DFT results

Bi$_{2}$Pb$_{3}$Te$_{2}$Se$_{4}$ (R-3m) by HSE06+D3 → computed E$_{g}$^dir 0.50 eV, mass density 8.35 g cm⁻³, energy above the convex hull of competing phases 0 meV/atom